formula & symmetry & case & theory & band-gap energy of the bands employed, from HSE06 with spin-orbit coupling (SOC) [eV] \\
\hline
tetragonal Cu$_{2}$CdSiS$_{4}$ & I$\bar{4}$2m & temperature: 600, bands: hse06, carriers: holes, doping: 21 & r²SCAN's bands fitted to HSE06's (with spin-orbit coupling) & 2.29 \\
monoclinic Sr$_{3}$Ge$_{2}$P$_{4}$ & P2$_{1}$/c & - & r²SCAN's bands fitted to HSE06's (with spin-orbit coupling) & 1.50 \\
Zn3TeSe2 & Cc & - & r²SCAN's bands fitted to HSE06's (with spin-orbit coupling) & 2.09 \\
rhombohedral MgSb$_{2}$Te$_{2}$Se$_{2}$ & R$\bar{3}$m & temperature: 300, bands: hse06, carriers: electrons, doping: 19 & r²SCAN's bands fitted to HSE06's (with spin-orbit coupling) & 0.44 \\
monoclinic LiZn$_{2}$F$_{5}$ & C2/c & temperature: 900, bands: hse06, carriers: electrons, doping: 19 & r²SCAN's bands fitted to HSE06's (with spin-orbit coupling) & 6.81 \\
tetragonal Cu$_{2}$BeSnTe$_{4}$ & I$\bar{4}$ & - & r²SCAN's bands fitted to HSE06's (with spin-orbit coupling) & 0.70 \\
brownmillerite barium indium oxide & - & - & r²SCAN's bands fitted to HSE06's (with spin-orbit coupling) & 2.19 \\
rhombohedral TlYTe$_{2}$ & R$\bar{3}$m & - & r²SCAN's bands fitted to HSE06's (with spin-orbit coupling) & 0.88 \\